DFT results

Calculations on lithium metaarsenate in R3c, #161 with DFT-HSE06 yield a computed smallest direct band-gap energy Eg,dir of 3.63 eV and a mass per unit volume of 5.13 g/cm3. Measurements on LiAsO3 (C2/c) find a density of 3.66 g/cm³ (single crystal, pycnometry).

Calculations on NaGeVO5 in Cc, #9 with DFT-r2SCAN yield a computed smallest direct band-gap energy Eg,dir of 2.29 eV.